Computed values

AgAuAl (Cmcm) / PBEsol / cell volume V 192.1 Å³ / number of atoms in the cell 12
TaW2N3 (P-6m2) / PET-OMAD-S (machine-learned potential) / cell volume V (Z = 1) 61.72 Å³
Ti4IrRh (P4/mmm) / vdW-DF2 / cell volume V 97.92 Å³ / number of atoms in the cell 6 / volume per atom 16.32 Å³
Mg3VO4 (P2/c) / PBEsol / cell volume V 149.4 Å³ / number of atoms in the cell 16
CeMg2H7 (P41212) / r²SCAN / cell volume V (Z = 4) 372.0 Å³ / volume per atom 9.300 Å³
Rb3TcO4 (I-42m) / r²SCAN / cell volume V (16 atoms) 336.1 Å³
W2Mo2S5Se3 (P3m1) / GFN1-xTB (tight binding) (remark: doubtful: it relaxed to a cell whose proportions differ from the given one's by over 8%) / cell volume V 215.8 Å³ / number of atoms in the cell 12
Pb4SSe2Te (Pmmm) / r²SCAN / cell volume V 239.3 Å³ / number of formula units Z 1
Sc2Pd4ZnIn (R-3m) / PET-OMAD-S (machine-learned potential) / cell volume V (hexagonal axes, Z = 3) 389.5 Å³
Sc2Ni2In (P4/mbm) / r²SCAN / cell volume V 168.9 Å³ / number of formula units Z 2 / volume per atom 16.89 Å³
YTh2GeSi4 (Amm2) / HSE06 / cell volume V 341.6 Å³ / number of formula units Z 2 / volume per atom 21.35 Å³
Ga4PAs3 (P3m1) / LDA / cell volume V 172.4 Å³ / number of formula units Z 1
HfIrPdGa (F-43m) / r²SCAN / cell volume V (Z = 4) 255.2 Å³
DyPtBi (F-43m) / PBEsol / cell volume V 296.0 Å³ / number of formula units Z 4
HfNiPdSn (F-43m) / PBEsol / cell volume V 259.5 Å³ / number of formula units Z 4
Hg4S2SeTe (P3m1) / Stillinger-Weber (force field) / cell volume V 221.8 Å³ / number of atoms in the cell 8
CaIrSn (P4/nmm) / PBEsol / cell volume V (6 atoms) 135.4 Å³
NbTa2CN2 (P-6m2) / PBEsol / cell volume V (Z = 1) 64.99 Å³
InGaS2Se (Cm) / r²SCAN / cell volume V (Z = 2) 252.3 Å³
Rb2Tl3NpS6 (C2/m) / r2SCAN+rVV10 / cell volume V (24 atoms) 710.6 Å³
Sn3SeTe2 (P-3m1) / AM05 / cell volume V 181.1 Å³ / number of atoms in the cell 6 / volume per atom 30.19 Å³
LiSrSb (P63/mmc) / SevenNet-l3i5+D3(BJ) (machine-learned potential) / cell volume V (Z = 2) 161.3 Å³
indium vanadate (Pca21) / r2SCANh / cell volume V (24 atoms) 255.4 Å³
PtAu3 (P4/mmm) / PBEsol / cell volume V (Z = 1) 66.74 Å³
RbLiPtF6 (P312) / SevenNet-0 (machine-learned potential) / cell volume V 153.5 Å³ / number of formula units Z 1 / volume per atom 17.06 Å³
TlTeS (P1) / HSE06 / cell volume V 196.8 Å³ / number of formula units Z 2
TlH2I (Pmmn) / r2SCAN+rVV10 / cell volume V (8 atoms) 198.9 Å³
L10 MnPd / r²SCAN / cell volume V (2 atoms) 29.38 Å³ / volume per atom 14.69 Å³
K2PdS2 (Immm) / PET-OMAD-S (machine-learned potential) / cell volume V (Z = 2) 235.2 Å³
BaHgO2 (R-3m) / PET-OMat-S (machine-learned potential) / cell volume V (hexagonal axes) 301.1 Å³ / number of atoms in the cell 12 / volume per atom 25.09 Å³
NaHg2 (P6/mmm) / CHGNet 0.3.0 (machine-learned potential) / cell volume V (3 atoms) 79.38 Å³ / volume per atom 26.46 Å³
Ta4AuC2As (P-6m2) / r²SCAN / cell volume V 115.9 Å³ / number of atoms in the cell 8